## In2GaBBi2Sb2 in Pmm2
DFT-HSE06 results
cell volume V (8 atoms): 241.5 Å³

## HfMoS2 in R3m
rev-vdW-DF2 results
cell volume V (hexagonal axes, 12 atoms): 229.7 Å³

## LuPd5Ge2 in Immm
DFT-PBEsol results
cell volume V (16 atoms): 262.9 Å³

## Zr2Te in C2/m
DFT-PBEsol results
cell volume V: 575.8 Å³
number of atoms in the cell: 24
volume per atom: 23.99 Å³

## LiCu2Se2 in P-3m1
DFT-r2SCAN results
cell volume V: 87.30 Å³
number of formula units Z: 1

## Ba2Cu in Amm2
DFT-r2SCAN results
cell volume V (6 atoms): 259.8 Å³

## InMgSb in R3m
DFT-PBEsol results
cell volume V (hexagonal axes): 484.3 Å³
number of atoms in the cell: 18

## FeCo3Ni in P2_1/m
MACE-MPA-0 (machine-learned potential) results
cell volume V (10 atoms): 111.7 Å³

## Y2Ni2In in Cmmm
DFT-PBE results
cell volume V: 206.9 Å³
number of atoms in the cell: 10

## Sc6FeTe2 in P-62m
MACE-MPA-0 (machine-learned potential) results
cell volume V (Z = 1): 198.5 Å³

## GaAl4Sb5 in I-4
r2SCAN+rVV10 results
cell volume V: 580.6 Å³
number of atoms in the cell: 20
volume per atom: 29.03 Å³

## RuCuAl3 in I4mm
MS2 results
cell volume V: 135.0 Å³
number of atoms in the cell: 10
volume per atom: 13.50 Å³